DFT results

Within r²SCAN, intermetallic CeHg4Pb (P6/mmm) is found to have a cell volume of 154.1 Å³ and a number of formula units Z of 1.
Within r²SCAN, calcium copper nitride (CaCuN) (P42/mmc) is found to have a cell volume of 91.50 Å³ and a number of formula units Z of 2.
Within SevenNet-0+D3(BJ) (machine-learned potential), tetragonal ZrOS (P4/nmm) is found to have a cell volume of 82.46 Å³ and a number of atoms in the cell of 6.
Within r2SCAN+rVV10, Mg3Si2Te6 (P-31c) is found to have a cell volume (Z = 2) of 631.6 Å³.